First-principles data

crystal  space group  method  result
LaAg₅  F4̄3m  vdW-DF-cx  electronic density of states near the Fermi level (within about 0.2 eV) 0.514 states/eV per atom
Zr5Zn3  P4/mmm  DFT-r2SCAN  reflectance at a wavelength of 450 nm 55 %; reflectance at a wavelength of 550 nm 56 %; reflectance at a wavelength of 633 nm 56 %; reflectance at a wavelength of 650 nm 55 %
Sc5BiSb4  Immm  r²SCAN+rVV10  bulk modulus K 71 GPa
K7SrBi2B15O30  R32  DFT-r2SCAN  CBM effective mass 0.87 m₀
Nd(0001)/YB₁₂(100)  -  r²SCAN+rVV10  ideal work of separation (W_sep) 3.57 J m-2; shortest interatomic distance across the interface 2.52 angstrom; ΔΦ (Nd relative to YB₁₂) -1.72 eV
YGa5Al  P4/mmm  DFT-r2SCAN  Y 4d partial density of states at the Fermi level per eV per Y atom 0.50; Ga 4s partial density of states at the Fermi level per eV per Ga atom 0.068; Ga 4p partial density of states at the Fermi level per eV per Ga atom 0.26; Al 3p partial density of states at the Fermi level per eV per Al atom 0.19
CuMgCoF6  C2/c  DFT-HSE06  max abs(m) in Co atomic spheres 2.63 μB; max abs(m) in Cu atomic spheres 0.84 μB
SrNiIn2  Cmcm  DFT-r2SCAN  volume-normalized absorption cross section of a small nanosphere in water (400–700 nm) 29 μm²/μm³; volume-normalized absorption cross section of a small nanosphere in water (700–1350 nm) 5.6 μm²/μm³
ZrVO₄  I4₁/a  r²SCAN+U shifted to the HSE06 gap  calculated offset of the absorption onset above the band gap 0.13 eV; direct absorption onset at α = 10 μm⁻¹ 4.31 eV; α_dir(589 nm) 0.00 per μm; theoretical maximum power conversion efficiency of a 0.5 μm thick solar cell from direct absorption 14.1 %
NaSrAmWO6  Cm  DFT-r2SCAN  volume 13.4 Å^3/atom
CrPd₃Pt₁₂  P4/mmm  DFT-r2SCAN  mean Bader charge on chromium atoms 1.22 e; mean Bader charge on palladium atoms 0.18 e; mean Bader charge on platinum atoms -0.15 e
Cd₆HgSe₃Te₄  R3m  DFT-PBEsol  min. optical phonon freq. at Γ (imag. as negative) 15.20 cm⁻¹; average lattice thermal conductivity at room temperature 1.998 W/m-K; κ_lat ⊥ c at room temperature 2.141 W/m-K; c-axis lattice thermal conductivity at room temperature 1.713 W/m-K; average lattice thermal conductivity of the isotopically pure crystal at room temperature 2.014 W/m-K